[DFT (r2SCAN)] Fe7Mn (Im-3m) (remark: doubtful): volume of the unit cell (Z = 2) = 193.8 Å³, volume per atom = 12.11 Å³
[hybrid DFT (HSE06)] SnMgCuNaS4 (Pc): unit cell volume (16 atoms) = 374.7 Å³
[DFT-PBEsol] CdLiKS2 (P2/c): unit cell volume = 253.5 Å³, number of formula units Z = 2
[EAM (force field)] mu-Co6Ta7: cell volume V (hexagonal axes, 39 atoms) = 569.2 Å³
[DFT-PBEsol] Zr2Ca2S3O3 (Fmm2): volume of the conventional unit cell (Z = 4) = 706.1 Å³
[r²SCAN+U] melilite-type V2CoK2O7: unit-cell volume = 398.6 Å³, number of atoms in the cell = 24
[hybrid DFT (HSE06)] Co3Sn4 (R-3m): volume of the unit cell (hexagonal axes) = 357.0 Å³, number of atoms in the cell = 21, volume per atom = 17.00 Å³
[DFT (LDA)] Nb2ZrHfO8 (I-4): volume of the conventional unit cell = 249.0 Å³, number of formula units Z = 2, volume per atom = 10.37 Å³
[MACE-MPA-0 (a learned potential that was trained on PBE), at its own relaxed structure and not DFT's] 3R-ZrCl2 (R3m): unit cell volume (hexagonal axes) = 225.5 Å³, number of formula units Z = 3, volume per atom = 25.05 Å³
[PET-OMat-S (machine-learned potential)] V2MoSi (P42/mmc): cell volume V = 109.1 Å³, number of atoms in the cell = 8, volume per atom = 13.63 Å³
[r²SCAN+rVV10] Dy2S2IBr (Pmm2): unit-cell volume = 187.9 Å³, number of formula units Z = 1
[DFT (LDA)] Co4FeSi3 (Cmmm) (remark: doubtful): cell volume (Z = 2) = 160.3 Å³, volume per atom = 10.02 Å³